First-principles data

BaWO3F2 (P21/c) by r²SCAN => mass per unit volume 5.87 g/cm3, energy relative to competing phases 31 meV/atom, cohesive energy 6.00 eV per atom
SrCu2O2 (I41/amd) by revPBE => mean atomic volume 15.7 Å³/atom